Computed values

Q: What does PBE give for a Bi substitutional on Ta (Bi_Ta) (site 2 of 2) in Ta₂NbWC₄ (P3m1, no. 156) (1 out of 8)?
A: The density of states within about 0.4 eV of the Fermi energy is 0.270 states/eV per atom.